compound & symmetry & method & remark & zone-centre longitudinal optic mode frequency [1/cm] \\
\hline
sulvanite Cu3VS4 & P-43m & r²SCANh & the highest of several & 471 \\